Simulation summary

AgGe3Te4 (space group Imm2, #44) / r²SCAN+rVV10 / worst-axis resistivity scaling figure of merit ρ0 × λ 33.6 ×10⁻¹⁶ Ω m²
Hf3Zr2NbN6 (space group C2/m, #12) / DFT-r2SCAN / worst-axis resistivity scaling figure of merit ρ0 × λ 14.1 ×10⁻¹⁶ Ω m²